Compound, Space group, Functional, Remark, Theoretical band gap [eV], expt.
triclinic Pt2Ni3, "P-1, No. 2", HSE06, -, 0.00, -
Sr4Zn2SbAsBi2, Cm, PBE0, -, 1.23, -
trigonal KTl3Se2O6, "P-3m1, No. 164", HSE06, -, 4.26, -
monoclinic ReAgCl6, "C2/m, No. 12", HSE06, -, 0.95, -
trigonal PrHIBr, "P-3m1, No. 164", HSE06, 4f levels left out, 4.04, -
filled skutterudite Fe4LaAs12, -, r2SCAN, -, 0.00, "band gap = 0 eV (a metal, no gap)"
monoclinic AuSb3O6, "P2/m, No. 10", HSE06, -, 1.19, -
L11 PdPt, -, HISS, -, 0.00, -